Q: What does DFT (r2SCAN) give for TiIn2Sn intermetallic in #139?
A: The unit-cell volume (Z = 2) is 170.6 Å³.

Q: What does rev-vdW-DF2 give for PbSnO2 (lead tin oxide) in #99?
A: The unit-cell volume (Z = 1) is 75.90 Å³.

Q: What does DFT (r2SCAN) give for GaBa3S4Cl in #62?
A: The unit cell volume (Z = 4) is 1007 Å³.

Q: What does DFT (r2SCAN) give for LaPd2Ga3 intermetallic in #191?
A: The unit cell volume (Z = 1) is 110.0 Å³ and the volume per atom is 18.33 Å³.

Task: estimate the DFT (PBEsol) result for Au3Ag2Sn intermetallic in #12.
Answer: volume of the conventional unit cell (Z = 2) 214.6 Å³

Q: What does rVV10 give for Sn3TeSe8 in #166?
A: The volume of the conventional unit cell (hexagonal axes, Z = 3) is 1001 Å³ and the volume per atom is 27.81 Å³.

Q: What does DFT (r2SCAN) give for SnHgAu2SSe3 in #8?
A: The unit cell volume (16 atoms) is 433.8 Å³ and the volume per atom is 27.11 Å³.

Q: What does DFT (r2SCAN) give for CaHfV2O8 in I-4m2?
A: The cell volume V (24 atoms) is 299.0 Å³.

Q: What does hybrid DFT (HSE06) give for Na2PtSe2 (sodium platinum selenide) in #36?
A: The volume of the conventional unit cell is 455.9 Å³, the number of formula units Z is 4 and the volume per atom is 22.79 Å³.

Task: estimate the r2SCAN+rVV10 result for LiCuTe in P4/nmm.
Answer: unit cell volume 112.6 Å³, number of formula units Z 2 and volume per atom 18.76 Å³

Q: What does r2SCAN+U give for TiAlLaSrO6 in #146?
A: The cell volume V (hexagonal axes, 30 atoms) is 341.7 Å³ and the volume per atom is 11.39 Å³.

Q: What does MACE-MPA-0 (machine-learned potential) give for Al3Sb2As in #156?
A: The unit-cell volume is 165.4 Å³, the number of formula units Z is 1 and the volume per atom is 27.56 Å³.